Simulation summary

- BaNiIrCu in R3m: DFT-r2SCAN unsigned quadrupole coupling constant (QCC) of Ni 30.1 MHz, highest-frequency Ni NQR line 15.0 MHz, EFG Vzz (Cu) 3.73 ×10²¹ V/m², (Vxx − Vyy)/Vzz at the Cu site 0.00, unsigned quadrupole coupling constant (QCC) of Cu 19.9 MHz, highest-frequency Cu NQR line 9.93 MHz
- monoclinic CsCo2Cl6 in C2/m: r2SCAN+U+rVV10 unsigned quadrupole coupling constant (QCC) of Co 92.1 MHz, highest-frequency Co NQR line 19.7 MHz
- tetragonal BaMgPd in P4/nmm: DFT-r2SCAN unsigned quadrupole coupling constant (QCC) of Mg 2.25 MHz, highest-frequency Mg NQR line 0.674 MHz, EFG Vzz (Pd) -4.75 ×10²¹ V/m², (Vxx − Vyy)/Vzz at the Pd site 0.00, unsigned quadrupole coupling constant (QCC) of Pd 75.9 MHz, highest-frequency Pd NQR line 22.8 MHz
- trigonal RbNaZn2P2 in P-3m1: DFT-r2SCAN unsigned quadrupole coupling constant (QCC) of Na 0.398 MHz, highest-frequency Na NQR line 0.199 MHz, EFG Vzz (Zn) 14.2 ×10²¹ V/m², (Vxx − Vyy)/Vzz at the Zn site 0.00, unsigned quadrupole coupling constant (QCC) of Zn 41.9 MHz, highest-frequency Zn NQR line 12.6 MHz
- hexagonal Ca3AuAl3Sn2 in P-62m: DFT-r2SCAN unsigned quadrupole coupling constant (QCC) of Al 3.88 MHz, highest-frequency Al NQR line 1.15 MHz, EFG Vzz (Sn) -23.6 ×10²¹ V/m², (Vxx − Vyy)/Vzz at the Sn site 0.00
- orthorhombic Rb2LiCrO4 in Fddd: r2SCAN+U unsigned quadrupole coupling constant (QCC) of Li 0.064 MHz, highest-frequency Li NQR line 0.032 MHz, EFG Vzz (Cr) 5.79 ×10²¹ V/m², (Vxx − Vyy)/Vzz at the Cr site 0.67, unsigned quadrupole coupling constant (QCC) of Cr 21.0 MHz, highest-frequency Cr NQR line 11.3 MHz
- monoclinic KNa2ZnF6 in P21/c: DFT-r2SCAN unsigned quadrupole coupling constant (QCC) of Na 2.18 MHz, highest-frequency Na NQR line 1.25 MHz, EFG Vzz (Zn) -10.1 ×10²¹ V/m², (Vxx − Vyy)/Vzz at the Zn site 0.72, unsigned quadrupole coupling constant (QCC) of Zn 29.7 MHz, highest-frequency Zn NQR line 8.21 MHz
- RbMnIBr2 in P21/m: r2SCAN+U+rVV10 unsigned quadrupole coupling constant (QCC) of Mn 46.3 MHz, highest-frequency Mn NQR line 12.9 MHz, EFG Vzz (I) 24.1 ×10²¹ V/m², (Vxx − Vyy)/Vzz at the I site 0.36, unsigned quadrupole coupling constant (QCC) of I 400 MHz, highest-frequency I NQR line 117 MHz
- Pt2TaGa in P4/mmm: DFT-r2SCAN unsigned quadrupole coupling constant (QCC) of Ga 11.0 MHz, highest-frequency Ga NQR line 5.50 MHz
- Cs2La2HfS6 in C2/m: r2SCAN+rVV10 unsigned quadrupole coupling constant (QCC) of La 38.7 MHz, highest-frequency La NQR line 8.29 MHz, EFG Vzz (Hf) -2.09 ×10²¹ V/m², (Vxx − Vyy)/Vzz at the Hf site 0.06, unsigned quadrupole coupling constant (QCC) of Hf 170 MHz, highest-frequency Hf NQR line 36.4 MHz
- tetragonal SrGeAs2 in I-42d: r2SCAN+rVV10 unsigned quadrupole coupling constant (QCC) of Ge 28.0 MHz, highest-frequency Ge NQR line 4.67 MHz, EFG Vzz (As) 17.2 ×10²¹ V/m², (Vxx − Vyy)/Vzz at the As site 0.97, unsigned quadrupole coupling constant (QCC) of As 129 MHz, highest-frequency As NQR line 74.0 MHz
- monoclinic LaAsSe in P21/m: r2SCAN+rVV10 unsigned quadrupole coupling constant (QCC) of As 250 MHz, highest-frequency As NQR line 127 MHz, EFG Vzz (Se) -2.82 ×10²¹ V/m², (Vxx − Vyy)/Vzz at the Se site 0.78
- orthorhombic BaSrPd2Tl4 in Amm2: DFT-r2SCAN unsigned quadrupole coupling constant (QCC) of Sr 37.1 MHz, highest-frequency Sr NQR line 5.80 MHz
- tetragonal ZrTaNb in I4mm: DFT-r2SCAN unsigned quadrupole coupling constant (QCC) of Ta 1094 MHz, highest-frequency Ta NQR line 234 MHz, EFG Vzz (Nb) 5.69 ×10²¹ V/m², (Vxx − Vyy)/Vzz at the Nb site 0.00, unsigned quadrupole coupling constant (QCC) of Nb 44.0 MHz, highest-frequency Nb NQR line 7.34 MHz
- hexagonal MgMoB4 in P6/mmm: DFT-r2SCAN unsigned quadrupole coupling constant (QCC) of Mo 0.587 MHz, highest-frequency Mo NQR line 0.176 MHz, EFG Vzz (B) 0.70 ×10²¹ V/m², (Vxx − Vyy)/Vzz at the B site 0.00, unsigned quadrupole coupling constant (QCC) of B 0.690 MHz, highest-frequency B NQR line 0.345 MHz
- cubic BaSrCaMoO6 in F-43m: DFT-r2SCAN unsigned quadrupole coupling constant (QCC) of O 0.607 MHz, highest-frequency O NQR line 0.171 MHz
- monoclinic LiCd2InSe4 in Cm: r2SCAN+rVV10 unsigned quadrupole coupling constant (QCC) of In 138 MHz, highest-frequency In NQR line 23.0 MHz
- trigonal BiHfSbO6 in P-31c: DFT-r2SCAN unsigned quadrupole coupling constant (QCC) of Hf 1225 MHz, highest-frequency Hf NQR line 262 MHz, EFG Vzz (Sb) 3.31 ×10²¹ V/m², (Vxx − Vyy)/Vzz at the Sb site 0.00, unsigned quadrupole coupling constant (QCC) of Sb 43.5 MHz, highest-frequency Sb NQR line 13.0 MHz
- CaZr(AsO4)2 in I-4m2: DFT-r2SCAN unsigned quadrupole coupling constant (QCC) of Zr 16.7 MHz, highest-frequency Zr NQR line 5.02 MHz
- tetragonal Hf2TaPt9 in P4/mmm: DFT-r2SCAN unsigned quadrupole coupling constant (QCC) of Ta 505 MHz, highest-frequency Ta NQR line 108 MHz
- rhombohedral Hf2V3Ga in R-3m: DFT-r2SCAN unsigned quadrupole coupling constant (QCC) of V 2.49 MHz, highest-frequency V NQR line 0.523 MHz, EFG Vzz (Ga) -7.04 ×10²¹ V/m², (Vxx − Vyy)/Vzz at the Ga site 0.13, unsigned quadrupole coupling constant (QCC) of Ga 29.1 MHz, highest-frequency Ga NQR line 14.6 MHz
- tetragonal Ba2NiAgN in P4/mmm: DFT-r2SCAN unsigned quadrupole coupling constant (QCC) of N 1.21 MHz, highest-frequency N NQR line 0.907 MHz
- hexagonal TiNiGa in P-6m2: DFT-r2SCAN unsigned quadrupole coupling constant (QCC) of Ni 20.9 MHz, highest-frequency Ni NQR line 10.5 MHz, EFG Vzz (Ga) 11.9 ×10²¹ V/m², (Vxx − Vyy)/Vzz at the Ga site 0.00, unsigned quadrupole coupling constant (QCC) of Ga 49.3 MHz, highest-frequency Ga NQR line 24.6 MHz
- Mn2NiSn3 in Cmmm: DFT-r2SCAN unsigned quadrupole coupling constant (QCC) of Ni 12.7 MHz, highest-frequency Ni NQR line 6.60 MHz
- tetragonal Ti2Fe2IrPtGa2 in P-4m2: DFT-r2SCAN unsigned quadrupole coupling constant (QCC) of Ga 4.35 MHz, highest-frequency Ga NQR line 2.29 MHz
- hexagonal Sc2Mn3Ni in P63/mmc: DFT-r2SCAN unsigned quadrupole coupling constant (QCC) of Mn 19.9 MHz, highest-frequency Mn NQR line 5.86 MHz, EFG Vzz (Ni) 2.09 ×10²¹ V/m², (Vxx − Vyy)/Vzz at the Ni site 0.67, unsigned quadrupole coupling constant (QCC) of Ni 8.17 MHz, highest-frequency Ni NQR line 4.38 MHz
- CoNi in Pnma: DFT-r2SCAN unsigned quadrupole coupling constant (QCC) of Ni 0.785 MHz, highest-frequency Ni NQR line 0.402 MHz
- tetragonal La2RuPt3As4 in P-4m2: DFT-r2SCAN unsigned quadrupole coupling constant (QCC) of Ru 65.9 MHz, highest-frequency Ru NQR line 19.8 MHz
- Mg2Rh5B2As in P4/mbm: DFT-r2SCAN unsigned quadrupole coupling constant (QCC) of B 0.313 MHz, highest-frequency B NQR line 0.179 MHz, EFG Vzz (As) 9.65 ×10²¹ V/m², (Vxx − Vyy)/Vzz at the As site 0.00, unsigned quadrupole coupling constant (QCC) of As 72.6 MHz, highest-frequency As NQR line 36.3 MHz
- rutile HfO2: DFT-r2SCAN unsigned quadrupole coupling constant (QCC) of O 1.11 MHz, highest-frequency O NQR line 0.327 MHz
- orthorhombic RbBaZnF6 in Imma: DFT-r2SCAN unsigned quadrupole coupling constant (QCC) of Ba 59.5 MHz, highest-frequency Ba NQR line 29.7 MHz, EFG Vzz (Zn) -7.94 ×10²¹ V/m², (Vxx − Vyy)/Vzz at the Zn site 0.01, unsigned quadrupole coupling constant (QCC) of Zn 23.4 MHz, highest-frequency Zn NQR line 7.03 MHz
- trigonal Ba3ZnNb2O9 in P-3m1: DFT-r2SCAN unsigned quadrupole coupling constant (QCC) of Nb 6.89 MHz, highest-frequency Nb NQR line 1.15 MHz